First-principles data

Within r2SCAN + spin-orbit coupling, valence-band holes in half-Heusler RhSbTh (remark: The undoped crystal's own electrons and holes change the coefficient by 10 μV/K or more up to 10¹⁹ per cm³ at 900 K, and the second set's often at heavier doping and lower temperature too. Those values hang on the gap, and on giving electrons and holes the same relaxation time. HSE06 gives these bands a gap of 1.15 eV) is found to have a maximum power factor per unit relaxation time (PF/τ) at 300 K of 31 ×10¹⁰ W/(m K² s), a maximum power factor per unit relaxation time (PF/τ) at 600 K of 93 ×10¹⁰ W/(m K² s) and a maximum power factor per unit relaxation time (PF/τ) at 900 K of 140 ×10¹⁰ W/(m K² s).
Within HSE06 + spin-orbit coupling, valence-band holes in BaIrP (space group P213, No. 198) is found to have a maximum power factor per unit relaxation time (PF/τ) at 300 K of 0.35 ×10¹⁰ W/(m K² s), a maximum power factor per unit relaxation time (PF/τ) at 600 K of 1.3 ×10¹⁰ W/(m K² s) and a maximum power factor per unit relaxation time (PF/τ) at 900 K of 2.3 ×10¹⁰ W/(m K² s).
Electrons in MgHg3Te4 (space group I-42m) was studied in r2SCAN + spin-orbit coupling (remark: The undoped crystal's own electrons and holes change the coefficient by 10 μV/K or more up to 10¹⁸ per cm³ at 600 K and up to 10¹⁸ at 900 K, and the second set's often at heavier doping and lower temperature too. Those values hang on the gap, and on giving electrons and holes the same relaxation time. r2SCAN usually makes a gap too narrow. HSE06 gives these bands a gap of 0.54 eV), where its peak thermoelectric power factor per relaxation time at 600 K for a thermopower magnitude of 100 μV/K or more equals 1.9 ×10¹⁰ W/(m K² s) and its peak thermoelectric power factor per relaxation time at 900 K for a thermopower magnitude of 100 μV/K or more equals 4.0 ×10¹⁰ W/(m K² s).
Within HSE06 + spin-orbit coupling, holes in Ga2GeS (space group I-42d) is found to have a maximum power factor per unit relaxation time (PF/τ) at 300 K of 29 ×10¹⁰ W/(m K² s), a maximum power factor per unit relaxation time (PF/τ) at 600 K of 65 ×10¹⁰ W/(m K² s) and a maximum power factor per unit relaxation time (PF/τ) at 900 K of 93 ×10¹⁰ W/(m K² s).
Electron transport in rock salt sodium iodide was studied in HSE06 + spin-orbit coupling, where its maximum power factor per unit relaxation time (PF/τ) at 300 K equals 2.1 ×10¹⁰ W/(m K² s), its maximum power factor per unit relaxation time (PF/τ) at 600 K equals 5.9 ×10¹⁰ W/(m K² s) and its maximum power factor per unit relaxation time (PF/τ) at 900 K equals 11 ×10¹⁰ W/(m K² s).
Electron transport in BeHgS2 (space group Pna21, No. 33) was studied in r2SCAN + spin-orbit coupling, where its maximum power factor per unit relaxation time (PF/τ) at 300 K equals 2.0 ×10¹⁰ W/(m K² s), its maximum power factor per unit relaxation time (PF/τ) at 600 K equals 5.5 ×10¹⁰ W/(m K² s) and its maximum power factor per unit relaxation time (PF/τ) at 900 K equals 9.7 ×10¹⁰ W/(m K² s).
Within HSE06 + spin-orbit coupling, holes in Li2O2 (space group Immm) is found to have a maximum power factor per unit relaxation time (PF/τ) at 300 K of 7.6 ×10¹⁰ W/(m K² s), a maximum power factor per unit relaxation time (PF/τ) at 600 K of 25 ×10¹⁰ W/(m K² s) and a maximum power factor per unit relaxation time (PF/τ) at 900 K of 47 ×10¹⁰ W/(m K² s).
Within HSE06 + spin-orbit coupling, electron transport in As4CdMgSi2 (space group I-4, No. 82) is found to have a maximum power factor per unit relaxation time (PF/τ) at 300 K of 12 ×10¹⁰ W/(m K² s), a maximum power factor per unit relaxation time (PF/τ) at 600 K of 41 ×10¹⁰ W/(m K² s) and a maximum power factor per unit relaxation time (PF/τ) at 900 K of 78 ×10¹⁰ W/(m K² s).
Within r2SCAN + spin-orbit coupling, electron transport in inverse spinel dizinc stannate (space group P4122, No. 91) is found to have a maximum power factor per unit relaxation time (PF/τ) at 300 K of 2.0 ×10¹⁰ W/(m K² s), a maximum power factor per unit relaxation time (PF/τ) at 600 K of 5.6 ×10¹⁰ W/(m K² s) and a maximum power factor per unit relaxation time (PF/τ) at 900 K of 10 ×10¹⁰ W/(m K² s).
Within r2SCAN + spin-orbit coupling, valence-band holes in BaPd (space group Cmcm, No. 63) (remark: The undoped crystal's own electrons and holes change the coefficient by 10 μV/K or more up to 10²⁰ per cm³ at 300 K, up to 10²¹ at 600 K and up to 10²¹ at 900 K, and the second set's often at heavier doping and lower temperature too. Those values hang on the overlap, and on giving electrons and holes the same relaxation time) is found to have a maximum power factor per unit relaxation time (PF/τ) at 300 K of 8.1 ×10¹⁰ W/(m K² s), a maximum power factor per unit relaxation time (PF/τ) at 600 K of 26 ×10¹⁰ W/(m K² s) and a maximum power factor per unit relaxation time (PF/τ) at 900 K of 32 ×10¹⁰ W/(m K² s).
Electron transport in caesium pertechnetate (space group Pnma, No. 62) was studied in HSE06 + spin-orbit coupling (remark: The electrons are so heavy that they may hop rather than move in bands, which the calculation assumes), where its maximum power factor per unit relaxation time (PF/τ) at 300 K equals 7.2 ×10¹⁰ W/(m K² s), its maximum power factor per unit relaxation time (PF/τ) at 600 K equals 9.9 ×10¹⁰ W/(m K² s) and its maximum power factor per unit relaxation time (PF/τ) at 900 K equals 8.7 ×10¹⁰ W/(m K² s).
Within r2SCAN + spin-orbit coupling, holes in BaIn2P2 (space group P21/m) (remark: The undoped crystal's own electrons and holes change the coefficient by 10 μV/K or more up to 10¹⁹ per cm³ at 900 K, and the second set's often at heavier doping and lower temperature too. Those values hang on the gap, and on giving electrons and holes the same relaxation time. r2SCAN usually makes a gap too narrow. HSE06 gives these bands a gap of 0.96 eV) is found to have a peak thermoelectric power factor per relaxation time at 300 K for a thermopower magnitude of 100 μV/K or more of 4.9 ×10¹⁰ W/(m K² s).
Within r2SCAN + spin-orbit coupling, electrons in ZnIn2TeS3 (space group P1) is found to have a peak thermoelectric power factor per relaxation time at 600 K for a thermopower magnitude of 100 μV/K or more of 4.7 ×10¹⁰ W/(m K² s) and a peak thermoelectric power factor per relaxation time at 900 K for a thermopower magnitude of 100 μV/K or more of 9.7 ×10¹⁰ W/(m K² s).
Holes in Hg2BeTe3 (space group Cmc21) was studied in HSE06 + spin-orbit coupling, where its maximum power factor per unit relaxation time (PF/τ) at 300 K equals 3.7 ×10¹⁰ W/(m K² s), its maximum power factor per unit relaxation time (PF/τ) at 600 K equals 12 ×10¹⁰ W/(m K² s) and its maximum power factor per unit relaxation time (PF/τ) at 900 K equals 22 ×10¹⁰ W/(m K² s).
Valence-band holes in perovskite rubidium calcium hydride was studied in HSE06 + spin-orbit coupling, where its maximum power factor per unit relaxation time (PF/τ) at 300 K equals 28 ×10¹⁰ W/(m K² s), its maximum power factor per unit relaxation time (PF/τ) at 600 K equals 34 ×10¹⁰ W/(m K² s) and its maximum power factor per unit relaxation time (PF/τ) at 900 K equals 33 ×10¹⁰ W/(m K² s).
Valence-band holes in BaH2O10V2Zn3 (space group R-3m, No. 166) was studied in r2SCAN + spin-orbit coupling, where its maximum power factor per unit relaxation time (PF/τ) at 300 K equals 15 ×10¹⁰ W/(m K² s), its maximum power factor per unit relaxation time (PF/τ) at 600 K equals 27 ×10¹⁰ W/(m K² s) and its maximum power factor per unit relaxation time (PF/τ) at 900 K equals 33 ×10¹⁰ W/(m K² s).